DFT results

Task: estimate the r²SCAN+rVV10 result for Br1 Nb1 Te3 (C2/c, no. 15).
Answer: net magnetic moment 0.00 μB/formula unit

Task: estimate the GGA-PBE result for Al2 Ir3 La1 (P6/mmm, no. 191).
Answer: net magnetic moment 0.00 μB/formula unit

Q: What does GGA-PBEsol give for Fe8 Mo1 W1 Zr2 (P3m1, no. 156) (remark: doubtful; another spin order may be lower)?
A: The net magnetic moment is 1.92 μB/formula unit.

Q: What does r²SCAN give for Ir8 Nb1 Sb8 Sc4 V3 (C2, no. 5)?
A: The net magnetic moment is 0.00 μB/formula unit.

Q: What does r²SCAN give for Ag13 O37 Sb12 (R3, no. 146) (remark: the magnetic order is undecided)?
A: The net magnetic moment is 1.00 μB/formula unit.

Q: What does r²SCAN+rVV10 give for Al1 F7 Sc1 Tl1 (Pm, no. 6)?
A: The net magnetic moment is 0.00 μB/formula unit.

Task: estimate the HSE result for orthorhombic YAlO3.
Answer: net magnetic moment 0.00 μB/formula unit

Q: What does r²SCAN give for Cd1 O6 Pb2 U1 (P21/c, no. 14)?
A: The net magnetic moment is 0.00 μB/formula unit.

Q: What does GGA-PBEsol give for Fe1 Mn1 Pd1 Pt1 (Pmmm, no. 47) (remark: not the ground state)?
A: The net magnetic moment is 7.49 μB/formula unit.

Task: estimate the r²SCAN result for Mo1 Ru4 V5 (P4/mmm, no. 123).
Answer: net magnetic moment 2.36 μB/formula unit

Q: What does LDA give for Hf4Ir2Co (R-3m)?
A: The net magnetic moment is 0.27 μB/formula unit.

Q: What does r²SCAN+U+rVV10 give for Ba4 O9 Ti2 (P4/mmm, no. 123)?
A: The net magnetic moment is 0.00 μB/formula unit.

Q: What does r²SCAN give for Fe1 Ru1 (Fd-3m, no. 227) (remark: not the ground state)?
A: The net magnetic moment is 2.35 μB/formula unit.

Q: What does HSE give for C2 Na2 Pd1 (P-3m1, no. 164)?
A: The net magnetic moment is 0.00 μB/formula unit.

Task: estimate the HSEsol result for Hf1 O12 Sn4 Zr3 (P1, no. 1).
Answer: net magnetic moment 0.00 μB/formula unit

Task: estimate the r²SCAN result for Mg2Pd6B (P-62m).
Answer: net magnetic moment 0.00 μB/formula unit